First-principles data

We ran r2SCAN on YZrW₄ (F-43m) and found that its unscreened intraband plasma energy is 4.19 eV, its lowest volume plasmon energy E_p is 10.12 eV, its α_s (opaque sample) is 38 %, its luminous transmittance T_lum for a 10 nm thin film is 12 % and its avg. Im ε_inter for λ from 800 to 2500 nm is 44.